r2SCAN+U+rVV10 predicts that Cs2CdCrCl6 (I4/mmm) has an EFG V_zz (Cr) of -6.18 ×10²¹ V/m², an asymmetry parameter η of the Cr EFG tensor of 0.00, a magnitude of e²qQ/h at the Cr site of 22.4 MHz and a highest zero-field quadrupole resonance frequency of the Cr nuclei of 11.2 MHz.
r2SCAN meta-GGA predicts that Zr5Sb (Cmmm) has an EFG V_zz (Sb) of -1.04 ×10²¹ V/m², an asymmetry parameter η of the Sb EFG tensor of 0.53, a magnitude of e²qQ/h at the Sb site of 13.7 MHz and a highest zero-field quadrupole resonance frequency of the Sb nuclei of 3.90 MHz.